Simulation summary

According to PBE, Nb2InC MAX phase [P63/mmc] has a cell volume (Z = 2) of 127.7 Å³.
At the PBE level, CuGaO2 [P3m1] shows a cell volume (4 atoms) of 50.23 Å³ and a volume per atom of 12.56 Å³.